Q: What does r2SCAN meta-GGA give for Cu2Sr3Zn4 (space group P-6m2)?
A: The ε′(633 nm) is -13 and the Im(ε) at 633 nm is 8.2.

Q: What does r2SCAN meta-GGA give for HfPtRh2 (space group P4/mmm)?
A: The ε′(633 nm) is 2.0 and the Im(ε) at 633 nm is 16.

Task: estimate the r2SCAN+rVV10 result for PtTe2 (space group Pnma).
Answer: ε′(633 nm) -1.6 and Im(ε) at 633 nm 26

Q: What does r2SCAN meta-GGA give for HfTaZn4 (space group F-43m)?
A: The ε′(633 nm) is -0.76 and the Im(ε) at 633 nm is 17.

Task: estimate the r2SCAN meta-GGA result for AuTi4N2S (space group P-6m2).
Answer: ε′(633 nm) -3.5 and Im(ε) at 633 nm 21

Q: What does r2SCAN meta-GGA give for Ga4LiMg (space group P-6m2)?
A: The ε′(633 nm) is 21 and the Im(ε) at 633 nm is 22.

Task: estimate the r2SCAN meta-GGA result for SrMg6Ga2 (space group P4/mmm).
Answer: ε′(633 nm) -17 and Im(ε) at 633 nm 24

Q: What does r2SCAN meta-GGA give for Ba2CaIn3Sn4 (space group P-4m2)?
A: The ε′(633 nm) is -2.9 and the Im(ε) at 633 nm is 19.

Task: estimate the r2SCAN meta-GGA result for Cu2PdPt (space group P4/mmm).
Answer: ε′(633 nm) -9.2 and Im(ε) at 633 nm 17

Task: estimate the r2SCAN meta-GGA result for SrZnGe (space group P63/mmc).
Answer: ε′(633 nm) 10 and Im(ε) at 633 nm 23

Q: What does r2SCAN meta-GGA give for Hf2MoZn (space group P4/mmm)?
A: The ε′(633 nm) is 4.1 and the Im(ε) at 633 nm is 18.

Q: What does r2SCAN meta-GGA give for TaIr2 (space group Cmmm)?
A: The ε′(633 nm) is 16 and the Im(ε) at 633 nm is 32.